Calculated properties

Ca2GaSn (P21/m)
functional: DFT-r2SCAN
Ca 3d projected DOS at the Fermi level (states/eV per Ca atom): 0.30
Ga 4s projected DOS at the Fermi level (states/eV per Ga atom): 0.012
Ga 4p projected DOS at the Fermi level (states/eV per Ga atom): 0.54
Sn 5s projected DOS at the Fermi level (states/eV per Sn atom): 0.006
Sn 5p projected DOS at the Fermi level (states/eV per Sn atom): 0.24

Sr3Zn2Al9 (Immm)
functional: DFT-r2SCAN
Sr 4d projected DOS at the Fermi level (states/eV per Sr atom): 0.45
Zn 3d projected DOS at the Fermi level (states/eV per Zn atom): 0.011
Al 3p projected DOS at the Fermi level (states/eV per Al atom): 0.26

Ti4MoPd (P4/mmm)
functional: DFT-r2SCAN
Ti 3d projected DOS at the Fermi level (states/eV per Ti atom): 1.14
Mo 4d projected DOS at the Fermi level (states/eV per Mo atom): 1.26
Pd 4d projected DOS at the Fermi level (states/eV per Pd atom): 0.16

Ti4MoRu3 (P4/mmm)
functional: DFT-r2SCAN
Ti 3d projected DOS at the Fermi level (states/eV per Ti atom): 0.43
Mo 4d projected DOS at the Fermi level (states/eV per Mo atom): 1.30
Ru 4d projected DOS at the Fermi level (states/eV per Ru atom): 0.24

La2Sn3 (P-1)
functional: DFT-r2SCAN
La 5d projected DOS at the Fermi level (states/eV per La atom): 0.56
La 4f projected DOS at the Fermi level (states/eV per La atom): 0.074
Sn 5s projected DOS at the Fermi level (states/eV per Sn atom): 0.023
Sn 5p projected DOS at the Fermi level (states/eV per Sn atom): 0.24

ZnGa4Al4 (I4/mmm)
functional: DFT-r2SCAN
Zn 3d projected DOS at the Fermi level (states/eV per Zn atom): 0.016
Ga 4s projected DOS at the Fermi level (states/eV per Ga atom): 0.13
Ga 4p projected DOS at the Fermi level (states/eV per Ga atom): 0.26
Al 3p projected DOS at the Fermi level (states/eV per Al atom): 0.24

La4Pt3Sn (Pmm2)
functional: DFT-r2SCAN
La 5d projected DOS at the Fermi level (states/eV per La atom): 0.72
La 4f projected DOS at the Fermi level (states/eV per La atom): 0.081
Pt 5d projected DOS at the Fermi level (states/eV per Pt atom): 0.098
Sn 5s projected DOS at the Fermi level (states/eV per Sn atom): 0.015
Sn 5p projected DOS at the Fermi level (states/eV per Sn atom): 0.36

Ti3V3Pd2 (R32)
functional: DFT-r2SCAN
Ti 3d projected DOS at the Fermi level (states/eV per Ti atom): 0.88
V 3d projected DOS at the Fermi level (states/eV per V atom): 1.13
Pd 4d projected DOS at the Fermi level (states/eV per Pd atom): 0.23

CaPt2Si2 (P4/nmm)
functional: DFT-r2SCAN
Ca 3d projected DOS at the Fermi level (states/eV per Ca atom): 0.33
Pt 5d projected DOS at the Fermi level (states/eV per Pt atom): 0.33
Si 3p projected DOS at the Fermi level (states/eV per Si atom): 0.38

Ca2InSi (Amm2)
functional: DFT-r2SCAN
Ca 3d projected DOS at the Fermi level (states/eV per Ca atom): 0.20
In 5s projected DOS at the Fermi level (states/eV per In atom): 0.012
In 5p projected DOS at the Fermi level (states/eV per In atom): 0.32
Si 3p projected DOS at the Fermi level (states/eV per Si atom): 0.18

Fe2NiB2 (P4/mbm)
functional: DFT-r2SCAN
Fe 3d projected DOS at the Fermi level (states/eV per Fe atom): 0.66
Ni 3d projected DOS at the Fermi level (states/eV per Ni atom): 0.42
B 2p projected DOS at the Fermi level (states/eV per B atom): 0.17

Mg2WPt9 (P4/mmm)
functional: DFT-r2SCAN
W 5d projected DOS at the Fermi level (states/eV per W atom): 0.61
Pt 5d projected DOS at the Fermi level (states/eV per Pt atom): 0.65

Mn2VTe4 (C2/m)
functional: DFT-r2SCAN
Mn 3d projected DOS at the Fermi level (states/eV per Mn atom): 0.12
V 3d projected DOS at the Fermi level (states/eV per V atom): 0.78
Te 5s projected DOS at the Fermi level (states/eV per Te atom): 0.009
Te 5p projected DOS at the Fermi level (states/eV per Te atom): 0.38

V10Ge6B (P-31m)
functional: DFT-r2SCAN
V 3d projected DOS at the Fermi level (states/eV per V atom): 0.99
Ge 4s projected DOS at the Fermi level (states/eV per Ge atom): 0.004
Ge 4p projected DOS at the Fermi level (states/eV per Ge atom): 0.064
B 2p projected DOS at the Fermi level (states/eV per B atom): 0.032

Y3CoAl3 (C2/m)
functional: DFT-r2SCAN
Y 4d projected DOS at the Fermi level (states/eV per Y atom): 0.85
Co 3d projected DOS at the Fermi level (states/eV per Co atom): 0.57
Al 3p projected DOS at the Fermi level (states/eV per Al atom): 0.34

VPdAsO (P4/nmm)
functional: DFT-r2SCAN
V 3d projected DOS at the Fermi level (states/eV per V atom): 0.84
Pd 4d projected DOS at the Fermi level (states/eV per Pd atom): 0.58
As 4s projected DOS at the Fermi level (states/eV per As atom): 0.048
As 4p projected DOS at the Fermi level (states/eV per As atom): 0.91
O 2p projected DOS at the Fermi level (states/eV per O atom): 0.15

Y2AgSn (P21/m)
functional: DFT-r2SCAN
Y 4d projected DOS at the Fermi level (states/eV per Y atom): 0.66
Ag 4d projected DOS at the Fermi level (states/eV per Ag atom): 0.043
Sn 5s projected DOS at the Fermi level (states/eV per Sn atom): 0.009
Sn 5p projected DOS at the Fermi level (states/eV per Sn atom): 0.11

PdAg2Al6 (Immm)
functional: DFT-r2SCAN
Pd 4d projected DOS at the Fermi level (states/eV per Pd atom): 0.12
Ag 4d projected DOS at the Fermi level (states/eV per Ag atom): 0.044
Al 3p projected DOS at the Fermi level (states/eV per Al atom): 0.36

Cs4OsH6 (Im-3m)
functional: r2SCAN+rVV10
Os 5d projected DOS at the Fermi level (states/eV per Os atom): 2.62
H 1s projected DOS at the Fermi level (states/eV per H atom): 0.016

Hf2ZrSi (Cmcm)
functional: DFT-r2SCAN
Hf 5d projected DOS at the Fermi level (states/eV per Hf atom): 0.80
Zr 4d projected DOS at the Fermi level (states/eV per Zr atom): 0.84
Si 3p projected DOS at the Fermi level (states/eV per Si atom): 0.14

IrPdZnGa (P4mm)
functional: DFT-r2SCAN
Ir 5d projected DOS at the Fermi level (states/eV per Ir atom): 0.25
Pd 4d projected DOS at the Fermi level (states/eV per Pd atom): 0.20
Zn 3d projected DOS at the Fermi level (states/eV per Zn atom): 0.008
Ga 4s projected DOS at the Fermi level (states/eV per Ga atom): 0.038
Ga 4p projected DOS at the Fermi level (states/eV per Ga atom): 0.21

La3Au4Sn2 (C2/m)
functional: DFT-r2SCAN
La 5d projected DOS at the Fermi level (states/eV per La atom): 0.37
La 4f projected DOS at the Fermi level (states/eV per La atom): 0.065
Au 5d projected DOS at the Fermi level (states/eV per Au atom): 0.043
Sn 5s projected DOS at the Fermi level (states/eV per Sn atom): 0.010
Sn 5p projected DOS at the Fermi level (states/eV per Sn atom): 0.27

SrFe5As3 (Cmcm)
functional: DFT-r2SCAN
Sr 4d projected DOS at the Fermi level (states/eV per Sr atom): 0.23
Fe 3d projected DOS at the Fermi level (states/eV per Fe atom): 0.36
As 4s projected DOS at the Fermi level (states/eV per As atom): 0.010
As 4p projected DOS at the Fermi level (states/eV per As atom): 0.12

KCu4S3 (P4/mmm)
functional: DFT-r2SCAN
Cu 3d projected DOS at the Fermi level (states/eV per Cu atom): 0.40
S 3p projected DOS at the Fermi level (states/eV per S atom): 0.55

Ce2RuAl (P63cm)
functional: DFT-r2SCAN
Ce 5d projected DOS at the Fermi level (states/eV per Ce atom): 0.52
Ce 4f projected DOS at the Fermi level (states/eV per Ce atom): 1.29
Ru 4d projected DOS at the Fermi level (states/eV per Ru atom): 0.19
Al 3p projected DOS at the Fermi level (states/eV per Al atom): 0.20

CaGa2 (Imma)
functional: DFT-r2SCAN
Ca 3d projected DOS at the Fermi level (states/eV per Ca atom): 0.24
Ga 4s projected DOS at the Fermi level (states/eV per Ga atom): 0.054
Ga 4p projected DOS at the Fermi level (states/eV per Ga atom): 0.18

MnNiSb6 (C2/m)
functional: DFT-r2SCAN
Mn 3d projected DOS at the Fermi level (states/eV per Mn atom): 0.61
Ni 3d projected DOS at the Fermi level (states/eV per Ni atom): 0.54
Sb 5s projected DOS at the Fermi level (states/eV per Sb atom): 0.063
Sb 5p projected DOS at the Fermi level (states/eV per Sb atom): 0.31

LaYMg17 (R3m)
functional: DFT-r2SCAN
La 5d projected DOS at the Fermi level (states/eV per La atom): 1.20
La 4f projected DOS at the Fermi level (states/eV per La atom): 0.089
Y 4d projected DOS at the Fermi level (states/eV per Y atom): 1.28

La3SbAs2 (Immm)
functional: r2SCAN+rVV10
La 5d projected DOS at the Fermi level (states/eV per La atom): 0.042
La 4f projected DOS at the Fermi level (states/eV per La atom): 0.011
Sb 5s projected DOS at the Fermi level (states/eV per Sb atom): 0.00
Sb 5p projected DOS at the Fermi level (states/eV per Sb atom): 0.061
As 4s projected DOS at the Fermi level (states/eV per As atom): 0.00
As 4p projected DOS at the Fermi level (states/eV per As atom): 0.032

Ir2InB2 (Fddd)
functional: DFT-r2SCAN
Ir 5d projected DOS at the Fermi level (states/eV per Ir atom): 0.18
In 5s projected DOS at the Fermi level (states/eV per In atom): 0.059
In 5p projected DOS at the Fermi level (states/eV per In atom): 0.20
B 2p projected DOS at the Fermi level (states/eV per B atom): 0.084

Y2RhIrZn (Imm2)
functional: DFT-r2SCAN
Y 4d projected DOS at the Fermi level (states/eV per Y atom): 0.51
Rh 4d projected DOS at the Fermi level (states/eV per Rh atom): 0.32
Ir 5d projected DOS at the Fermi level (states/eV per Ir atom): 0.31
Zn 3d projected DOS at the Fermi level (states/eV per Zn atom): 0.013

SrBi3 (Pm-3m)
functional: r2SCAN+rVV10
Sr 4d projected DOS at the Fermi level (states/eV per Sr atom): 0.22
Bi 6s projected DOS at the Fermi level (states/eV per Bi atom): 0.033
Bi 6p projected DOS at the Fermi level (states/eV per Bi atom): 0.43